| Compound | Symmetry | Case | Functional | Remark | Electron effective mass m* [m₀] | measured |
|---|---|---|---|---|---|---|
| monoclinic scandium titanium sulfide (Sc2TiS4) | C2/m | - | DFT-r2SCAN | - | 1.60 | - |
| tetragonal Cd4SSe2Te | I-42m | - | DFT-r2SCAN | - | 0.10 | - |
| CaBi3O(PO4)3 | P21/m | - | DFT-r2SCAN | - | 1.70 | - |
| triclinic HSCl7 | P-1 | - | r2SCAN+rVV10 | - | 1.20 | - |
| monoclinic iron vanadium sulfide (FeV2S4) | C2/m | - | DFT-HSE06 | - | 1.40 | - |
| triclinic C12H12FNO3 | P-1 | - | r2SCAN+rVV10 | - | 4.80 | - |
| monoclinic rubidium uranium plutonium sulfide (Rb2UPu2S6) | C2/m | - | r2SCAN+rVV10 | - | 9.90 | - |
| orthorhombic cesium potassium tin bromide (CsK2Sn2Br7) | Imm2 | - | r2SCAN+rVV10 | - | 0.35 | - |
| rhombohedral sodium lithium scandium chloride (Na2LiScCl6) | R3 | - | DFT-r2SCAN | - | 17.00 | - |
| orthorhombic silver tin telluride (Ag2SnTe3) | Cmc21 | - | r2SCAN+rVV10 | - | 0.07 | - |
| Be2(BO3)(OH)·H2O | Cc | - | r2SCAN+rVV10 | - | 0.55 | - |
| cubic potassium iodide (KI) | Pm-3m | - | r2SCAN+rVV10 | - | 0.31 | KI (rock salt, Fm-3m): electron mass 0.54 m_e (polaron mass) |
| monoclinic sodium scandium uranium selenide (Na3Sc2USe6) | C2/m | - | DFT-r2SCAN | - | 0.60 | - |
| Rb3PoF | Pm-3m | - | DFT-HSE06 | - | 0.22 | - |
| triclinic C4H12F4O2Se2Sn2 | P-1 | at a pressure of 0.5 GPa | PBEsol+D3(BJ) | doubtful | 2.15 | - |
| cubic barium yttrium oxide (BaY2O4) | Fd-3m | - | DFT-r2SCAN | - | 0.49 | - |